When Hf4PtGe (P4/mcc) is calculated with r2SCAN, the distance to the convex hull is 47 meV/atom, the cohesive energy is 6.57 eV per atom, the D(E$_{F}$) is 0.83 per eV per atom, the bare Sommerfeld coefficient is 11.76 mJ/(mol K²), the calculated density is 13.9 g/cm3 and the SOC-corrected formation energy is -0.740 eV per atom.
We ran r2SCAN on CaS$_{2}$C$_{2}$N$_{2}$ (C2/c) and found that its S$_{vib}$ at 50 K is 15.4 J/(mol K), its S$_{vib}$ at 100 K is 53.2 J/(mol K), its S$_{vib}$ at 200 K is 116.9 J/(mol K), its S$_{vib}$ at 298 K is 165.2 J/(mol K), its S$_{vib}$ at 600 K is 263.2 J/(mol K) and its S$_{vib}$ at 1000 K is 343.7 J/(mol K).
When ZnBeO2 (Pna21) is calculated with r2SCAN, harmonic, the upper bound over lower bound of the lowest forbidden phonon frequency range (DFT-r2SCAN, 1 if there is none) is 1.42, the zero-point energy (r2SCAN) is 86.2 meV/atom and the harmonic vibrational entropy at 298 K from r2SCAN is 56.4 J/(mol K).
When GaPd$_{2}$Zr (Fm$\bar{3}$m) is calculated with PBEsol+DMFT, the Sommerfeld coefficient is 6.300 mJ/(mol K²).